DFT results

| crystal | space group | theory | remark | net magnetic moment [μB per formula unit] |
|---|---|---|---|---|
| F6 Ra1 Th1 | #148 | r2SCAN+rVV10 | - | 0.00 |
| GaAsO4 | Cmcm | HSE | - | 0.00 |
| Ga2 O1 | #2 | r²SCAN | - | 0.00 |
| B1 C2 Sc2 | #139 | r2SCAN+rVV10 | - | 0.00 |
| Mg6FeCoC8 | P-1 | r²SCAN | another spin order may be lower | 1.46 |
| NaSc2O4H | P-3m1 | r²SCAN | - | 0.00 |
| CaB4O7 | Pmn21 | HSE | - | 0.00 |
| BAsO3Se | P1 | r2SCAN+rVV10 | - | 0.00 |
| Ir3 Ni1 | #139 | r²SCAN | - | 1.29 |
| Fe2 Ge7 U3 | #65 | r²SCAN | - | 4.60 |
| CrIrAl2 | Fm-3m | r²SCAN | - | 3.2 |
| B3 Fe1 Ni2 | #12 | LDA | another spin order may be lower | 0.72 |
| PtNi2 | P-3m1 | LAK | another spin order may be lower | 1.92 |
| YGaTe | P-3m1 | r²SCAN | - | 0.00 |
| Ca2 Ir1 O6 Zn1 | #12 | HSE | other calculations of this phase find no net moment | 3.00 |
| Ti4Ni2O | Fd-3m | optB86b-vdW | - | 0.49 |